Simulation summary

- orthorhombic Ni2SrSiGe (Fmm2): HSE06 volume of the unit cell 345.0 Å³, number of formula units Z 4